Simulation summary

| crystal | symmetry | functional | result |
|---|---|---|---|
| SrAl2ZrO6 | P4/mmm | DFT (PBEsol) | cell volume (10 atoms) 99.64 Å³ |
| HfZrTa2N6 | Amm2 | DFT (r2SCAN) | cell volume (20 atoms) 222.0 Å³; volume per atom 11.10 Å³ |
| BaIn2Te4 | I422 | DFT (r2SCAN) | cell volume (14 atoms) 540.5 Å³; volume per atom 38.61 Å³ |
| Pt2AuAg8 | C2/m | DFT (r2SCAN) | cell volume 370.3 Å³; number of formula units Z 2; volume per atom 16.83 Å³ |
| Zr2NiZn3 | P63/mmc | PET-OMat-S (machine-learned potential) | cell volume (12 atoms) 192.2 Å³ |
| NaSrSb | P-62m | DFT (r2SCAN) | cell volume (9 atoms) 287.4 Å³ |
| rutile FeF2 | P42/mnm | r²SCAN+U | cell volume 73.56 Å³; number of formula units Z 2 |
| PtAl4 | I4/mmm | EAM (force field) | cell volume (10 atoms) 157.8 Å³ |
| SbAs | R-3m | DFT (r2SCAN) | cell volume (hexagonal axes) 353.4 Å³; number of formula units Z 6 |
| TmCoGe2 | Cmcm | DFT (r2SCAN) | cell volume (16 atoms) 272.5 Å³ |
| HfFeIrIn | F-43m | SCAN | cell volume (16 atoms) 249.2 Å³ |
| Ti6Fe7Cd16 | Fm-3m | DFT (PBE) | cell volume (116 atoms) 2141 Å³ |
| SrPdGa3 | Cmcm | r²SCAN+rVV10 | cell volume (Z = 4) 397.0 Å³ |
| AgBiNi2O5 | Pmc21 | DFT (r2SCAN) | cell volume (18 atoms) 216.5 Å³ |
| BaAu5 | P6/mmm | DFT (r2SCAN) | cell volume (6 atoms) 134.2 Å³ |
| CaAs2Se4 | P21/c | DFT (r2SCAN) | cell volume (Z = 2) 416.4 Å³; volume per atom 29.74 Å³ |